YBiCu2O2S2 (P4mm) / DFT-r2SCAN (remark: signs depend on the cell's orientation) / linear EO (Pockels) coefficient r51: -14.1 pm/V / linear EO (Pockels) coefficient r13: -5.21 pm/V / linear EO (Pockels) coefficient r33: 4.33 pm/V
monoclinic CaZn3F8 (calcium zinc fluoride) (Cm, No. 8) / DFT-r2SCAN (remark: signs depend on the cell's orientation) / linear EO (Pockels) coefficient r13: 0.32 pm/V / linear EO (Pockels) coefficient r23: 0.20 pm/V / linear EO (Pockels) coefficient r21: 0.16 pm/V / linear EO (Pockels) coefficient r42: -0.04 pm/V
tetragonal CuGaSnSe4 (copper gallium tin selenide) (I-4, No. 82) / r2SCAN and r2SCAN+rVV10 (remark: signs depend on the cell's orientation) / linear EO (Pockels) coefficient r41: 5.63 pm/V / linear EO (Pockels) coefficient r63: 4.89 pm/V / linear EO (Pockels) coefficient r51: -1.40 pm/V / linear EO (Pockels) coefficient r13: -1.11 pm/V
monoclinic YAlSe3 (yttrium aluminum selenide) (Pm, No. 6) / r2SCAN and r2SCAN+rVV10 (remark: signs depend on the cell's orientation) / linear EO (Pockels) coefficient r42: -0.84 pm/V / linear EO (Pockels) coefficient r23: 0.83 pm/V / linear EO (Pockels) coefficient r53: -0.30 pm/V / linear EO (Pockels) coefficient r62: 0.26 pm/V
orthorhombic NaZnSiO4H (P212121, No. 19) / DFT-r2SCAN (remark: signs depend on the cell's orientation) / linear EO (Pockels) coefficient r52: 0.05 pm/V / linear EO (Pockels) coefficient r63: -0.03 pm/V / linear EO (Pockels) coefficient r41: -0.01 pm/V
8H-carborundum / DFT-r2SCAN (remark: signs depend on the cell's orientation) / linear EO (Pockels) coefficient r13: 0.28 pm/V / linear EO (Pockels) coefficient r51: 0.27 pm/V
SrLa3MgAlO8 (Amm2) / DFT-r2SCAN (remark: signs depend on the cell's orientation) / linear EO (Pockels) coefficient r42: 3.78 pm/V / linear EO (Pockels) coefficient r33: -2.79 pm/V / linear EO (Pockels) coefficient r23: 2.78 pm/V / linear EO (Pockels) coefficient r13: 1.77 pm/V / linear EO (Pockels) coefficient r51: 0.15 pm/V
Cu3VTeS3 (R3m) / DFT-r2SCAN (remark: signs depend on the cell's orientation) / linear EO (Pockels) coefficient r13: 1.28 pm/V / linear EO (Pockels) coefficient r33: 0.92 pm/V / linear EO (Pockels) coefficient r51: 0.75 pm/V / linear EO (Pockels) coefficient r22: 0.13 pm/V
triclinic Y11Nb3O24 (yttrium niobium oxide) (P1, No. 1) / DFT-r2SCAN (remark: signs depend on the cell's orientation) / linear EO (Pockels) coefficient r61: 0.58 pm/V / linear EO (Pockels) coefficient r21: -0.54 pm/V / linear EO (Pockels) coefficient r51: -0.49 pm/V / linear EO (Pockels) coefficient r62: -0.43 pm/V / linear EO (Pockels) coefficient r23: -0.17 pm/V / linear EO (Pockels) coefficient r53: 0.11 pm/V
Mg2ZnO3 (Cc) / DFT-r2SCAN (remark: signs depend on the cell's orientation) / linear EO (Pockels) coefficient r23: 0.96 pm/V / linear EO (Pockels) coefficient r42: 0.90 pm/V / linear EO (Pockels) coefficient r31: 0.05 pm/V / linear EO (Pockels) coefficient r53: -0.01 pm/V
tetragonal Zn2GeSiAs4 (I-4, No. 82) / DFT-r2SCAN (remark: signs depend on the cell's orientation) / linear EO (Pockels) coefficient r63: -3.38 pm/V / linear EO (Pockels) coefficient r41: -3.23 pm/V / linear EO (Pockels) coefficient r51: 0.21 pm/V / linear EO (Pockels) coefficient r13: 0.17 pm/V
monoclinic Sr2P6O17 (P21, No. 4) / DFT-r2SCAN (remark: signs depend on the cell's orientation) / linear EO (Pockels) coefficient r43: -0.08 pm/V / linear EO (Pockels) coefficient r52: 0.00 pm/V
Mg3MoN4 (Pmn21) / DFT-r2SCAN (remark: signs depend on the cell's orientation) / linear EO (Pockels) coefficient r13: -0.88 pm/V / linear EO (Pockels) coefficient r51: -0.80 pm/V / linear EO (Pockels) coefficient r42: -0.56 pm/V / linear EO (Pockels) coefficient r23: -0.55 pm/V / linear EO (Pockels) coefficient r33: -0.40 pm/V
monoclinic BaAl4Se7 (barium aluminum selenide) (Pc, No. 7) / r2SCAN and r2SCAN+rVV10 (remark: signs depend on the cell's orientation) / linear EO (Pockels) coefficient r33: -3.47 pm/V / linear EO (Pockels) coefficient r53: -1.82 pm/V / linear EO (Pockels) coefficient r13: 1.74 pm/V / linear EO (Pockels) coefficient r42: 1.61 pm/V / linear EO (Pockels) coefficient r51: 1.55 pm/V / linear EO (Pockels) coefficient r23: 1.44 pm/V
triclinic NbZnLaBaO6 (P1, No. 1) / DFT-r2SCAN (remark: signs depend on the cell's orientation) / linear EO (Pockels) coefficient r32: 0.51 pm/V / linear EO (Pockels) coefficient r42: 0.37 pm/V / linear EO (Pockels) coefficient r11: 0.27 pm/V / linear EO (Pockels) coefficient r53: 0.13 pm/V / linear EO (Pockels) coefficient r23: 0.08 pm/V / linear EO (Pockels) coefficient r41: -0.01 pm/V
monoclinic MoBa2O3F4 (Cc, No. 9) / DFT-r2SCAN (remark: signs depend on the cell's orientation) / linear EO (Pockels) coefficient r33: 13.4 pm/V / linear EO (Pockels) coefficient r31: -10.3 pm/V / linear EO (Pockels) coefficient r51: 7.34 pm/V / linear EO (Pockels) coefficient r53: -6.93 pm/V / linear EO (Pockels) coefficient r23: 4.87 pm/V / linear EO (Pockels) coefficient r21: -4.55 pm/V
tetragonal Cu4ZrS4 (copper zirconium sulfide) (I-42m, No. 121) / DFT-r2SCAN (remark: signs depend on the cell's orientation) / linear EO (Pockels) coefficient r41: 3.56 pm/V / linear EO (Pockels) coefficient r63: 3.35 pm/V
monoclinic GeSiON2 (Cm, No. 8) / DFT-r2SCAN (remark: signs depend on the cell's orientation) / linear EO (Pockels) coefficient r13: 1.13 pm/V / linear EO (Pockels) coefficient r33: -0.76 pm/V / linear EO (Pockels) coefficient r51: 0.63 pm/V / linear EO (Pockels) coefficient r11: 0.50 pm/V / linear EO (Pockels) coefficient r23: 0.48 pm/V / linear EO (Pockels) coefficient r42: 0.48 pm/V